DFT results

Task: estimate the r2SCAN result for TiCoAs (titanium cobalt arsenide) [Pnma].
Answer: C11 303 GPa, C12 131 GPa, C13 122 GPa, C22 308 GPa, C23 146 GPa and C33 344 GPa

Task: estimate the r2SCAN result for TaV2N (tantalum vanadium nitride) [C2/m].
Answer: C46 5.8 GPa

Task: estimate the r2SCAN+rVV10 result for C6H12N2S2 [P2_1/c].
Answer: C44 7.2 GPa, C55 9.6 GPa, C66 9.4 GPa, C15 1.2 GPa, C25 -2.0 GPa and C35 1.2 GPa

Q: What does r2SCAN give for intermetallic CaAu8In2 [C2/m]?
A: The C44 is 26.9 GPa, the C55 is 12.2 GPa, the C66 is 22.0 GPa, the C15 is 5.6 GPa, the C25 is 2.6 GPa and the C35 is 1.4 GPa.